formula & symmetry & functional & remark & result \\
\hline
CsAuF6 & R-3 & r2SCAN & - & volume of the unit cell (hexagonal axes) 426.7 Å³; number of atoms in the cell 24 \\
BiPb$_2$Ba & R$\bar{3}$m & r2SCAN & - & conventional cell volume (hexagonal axes) 1257 Å³; number of atoms in the cell 36 \\
Ru$_3$Si$_2$B$_2$ & Cmmm & PBEsol & - & unit cell volume (14 atoms) 150.2 Å³ \\
GaInSb$_2$Se$_2$Te$_4$ & Pm & rVV10 & - & volume of the conventional unit cell 303.2 Å³; number of formula units Z 1 \\
LaCa$_2$Se$_3$ & C2/m & PET-OMAD-S (machine-learned potential) & - & unit-cell volume (Z = 2) 312.3 Å³; volume per atom 26.03 Å³ \\
P$_3$NO$_9$ & Cc & HSE06 & - & cell volume 664.0 Å³; number of atoms in the cell 52 \\
Cd$_2$Nb$_2$O$_7$ (cadmium pyroniobate) & C2/m & r2SCAN & - & volume of the unit cell 340.6 Å³; number of formula units Z 2 \\
L12 Co$_3$Ta & - & PBE & - & conventional cell volume 47.97 Å³; number of atoms in the cell 4 \\
Pt$_3$SSe$_5$ & P3m1 & HSE06+D3(BJ) & doubtful: it relaxed to a cell whose proportions differ from the given one's by over 8% & cell volume (9 atoms) 168.4 Å³ \\
C$_{34}$H$_{28}$N$_4$ & C2/m & BEEF-vdW & - & unit cell volume 1423 Å³; number of formula units Z 2 \\
MoSSe & Pmmn & MACE-MPA-0+D3(BJ) (machine-learned potential) & - & unit-cell volume 226.9 Å³; number of formula units Z 4 \\
CrAsCl & P3m1 & LDA & not the ground state & conventional cell volume 54.71 Å³; number of formula units Z 1 \\
GaIn$_2$Ir$_3$Hf$_3$Mg$_3$ & Imm2 & r2SCAN & - & unit cell volume (24 atoms) 412.6 Å³ \\
PbHgSeTe & Cm & HSE06 & - & unit cell volume (Z = 4) 531.5 Å³ \\
α-beryllium bromide & - & PET-OMat (a learned potential that was trained on PBE), at its own relaxed structure and not DFT's & - & unit cell volume 428.4 Å³; number of formula units Z 4 \\
CdGa2GeO6 & R3 & r2SCAN & - & unit cell volume (hexagonal axes, Z = 3) 312.6 Å³; volume per atom 10.42 Å³ \\
Al$_2$AuPd & C2/m & TM & - & unit-cell volume 250.5 Å³; number of atoms in the cell 16; volume per atom 15.66 Å³ \\
VSi$_{23}$O$_{48}$ & C2 & r2SCAN & - & volume of the unit cell (Z = 2) 1837 Å³ \\
Al$_4$Ag & I4/m & EAM (force field) & - & unit cell volume (Z = 2) 166.9 Å³; volume per atom 16.69 Å³ \\
CaAs$_3$ & C2/m & HSE06 & - & cell volume (Z = 8) 755.8 Å³ \\
RuNdSi$_2$ & P2$_1$/m & r2SCAN & - & volume of the unit cell 147.8 Å³; number of atoms in the cell 8 \\
WMoGa$_2$O$_8$F$_2$ & P$\bar{4}$m2 & r2SCAN & - & conventional cell volume 183.0 Å³; number of formula units Z 1 \\
CdInGaSnO6 & R3 & HSE06 & - & volume of the unit cell (hexagonal axes) 350.1 Å³; number of formula units Z 3 \\
CsNa5S6 & Amm2 & LDA & - & unit cell volume (24 atoms) 566.4 Å³ \\